DFT results

crystal, space group, theory, result
CaLaAu2Sb2, No. 194, r²SCAN+rVV10, calcium 3d density of states at the Fermi energy per eV per calcium atom 0.20; lanthanum 5d density of states at the Fermi energy per eV per lanthanum atom 0.81; lanthanum 4f density of states at the Fermi energy per eV per lanthanum atom 0.050; gold 5d density of states at the Fermi energy per eV per gold atom 0.093; antimony 5s density of states at the Fermi energy per eV per antimony atom 0.006; antimony 5p density of states at the Fermi energy per eV per antimony atom 0.25
La6AgZn3, No. 11, r2SCAN, lanthanum 5d density of states at the Fermi energy per eV per lanthanum atom 1.18; lanthanum 4f density of states at the Fermi energy per eV per lanthanum atom 0.13; silver 4d density of states at the Fermi energy per eV per silver atom 0.10; zinc 3d density of states at the Fermi energy per eV per zinc atom 0.016
La4GeAs2, No. 122, r²SCAN+rVV10, lanthanum 5d density of states at the Fermi energy per eV per lanthanum atom 1.44; lanthanum 4f density of states at the Fermi energy per eV per lanthanum atom 0.13; germanium 4s density of states at the Fermi energy per eV per germanium atom 0.009; germanium 4p density of states at the Fermi energy per eV per germanium atom 0.21; arsenic 4s density of states at the Fermi energy per eV per arsenic atom 0.010; arsenic 4p density of states at the Fermi energy per eV per arsenic atom 0.13
CaZn4Sn3, No. 123, r2SCAN, calcium 3d density of states at the Fermi energy per eV per calcium atom 0.20; zinc 3d density of states at the Fermi energy per eV per zinc atom 0.011; tin 5s density of states at the Fermi energy per eV per tin atom 0.036; tin 5p density of states at the Fermi energy per eV per tin atom 0.45
Zn3In, Cmcm, r2SCAN, zinc 3d density of states at the Fermi energy per eV per zinc atom 0.006; indium 5s density of states at the Fermi energy per eV per indium atom 0.098; indium 5p density of states at the Fermi energy per eV per indium atom 0.32
Ba2MgAl, Cmcm, r2SCAN, barium 5d density of states at the Fermi energy per eV per barium atom 0.81; aluminum 3p density of states at the Fermi energy per eV per aluminum atom 0.46
LiPtAl2, No. 225, r2SCAN, platinum 5d density of states at the Fermi energy per eV per platinum atom 0.13; aluminum 3p density of states at the Fermi energy per eV per aluminum atom 0.32
Tl2Cr3Te6, C2/m, r²SCAN+rVV10, thallium 6s density of states at the Fermi energy per eV per thallium atom 0.096; thallium 6p density of states at the Fermi energy per eV per thallium atom 0.036; chromium 3d density of states at the Fermi energy per eV per chromium atom 0.13; tellurium 5s density of states at the Fermi energy per eV per tellurium atom 0.005; tellurium 5p density of states at the Fermi energy per eV per tellurium atom 0.38
Zr5Mn4In, P4/mmm, r2SCAN, zirconium 4d density of states at the Fermi energy per eV per zirconium atom 0.78; manganese 3d density of states at the Fermi energy per eV per manganese atom 0.40; indium 5s density of states at the Fermi energy per eV per indium atom 0.033; indium 5p density of states at the Fermi energy per eV per indium atom 0.33
Ca2Au5Al2, P4/mmm, r2SCAN, calcium 3d density of states at the Fermi energy per eV per calcium atom 0.30; gold 5d density of states at the Fermi energy per eV per gold atom 0.057; aluminum 3p density of states at the Fermi energy per eV per aluminum atom 0.42
Co2CuGa3, No. 123, r2SCAN, cobalt 3d density of states at the Fermi energy per eV per cobalt atom 0.53; copper 3d density of states at the Fermi energy per eV per copper atom 0.071; gallium 4s density of states at the Fermi energy per eV per gallium atom 0.031; gallium 4p density of states at the Fermi energy per eV per gallium atom 0.15
Ti5NbIn2, No. 139, r2SCAN, titanium 3d density of states at the Fermi energy per eV per titanium atom 0.87; niobium 4d density of states at the Fermi energy per eV per niobium atom 0.52; indium 5s density of states at the Fermi energy per eV per indium atom 0.013; indium 5p density of states at the Fermi energy per eV per indium atom 0.26
MnFeSi, No. 62, r2SCAN, manganese 3d density of states at the Fermi energy per eV per manganese atom 0.31; iron 3d density of states at the Fermi energy per eV per iron atom 0.37; silicon 3p density of states at the Fermi energy per eV per silicon atom 0.10
Ba2AgAu4Si3, P-4m2, r2SCAN, barium 5d density of states at the Fermi energy per eV per barium atom 0.44; silver 4d density of states at the Fermi energy per eV per silver atom 0.042; gold 5d density of states at the Fermi energy per eV per gold atom 0.12; silicon 3p density of states at the Fermi energy per eV per silicon atom 0.56
CaNiGa, No. 129, r2SCAN, calcium 3d density of states at the Fermi energy per eV per calcium atom 0.51; nickel 3d density of states at the Fermi energy per eV per nickel atom 0.75; gallium 4s density of states at the Fermi energy per eV per gallium atom 0.032; gallium 4p density of states at the Fermi energy per eV per gallium atom 0.67
MnGaSn, No. 139, r2SCAN, manganese 3d density of states at the Fermi energy per eV per manganese atom 0.65; gallium 4s density of states at the Fermi energy per eV per gallium atom 0.066; gallium 4p density of states at the Fermi energy per eV per gallium atom 0.23; tin 5s density of states at the Fermi energy per eV per tin atom 0.045; tin 5p density of states at the Fermi energy per eV per tin atom 0.29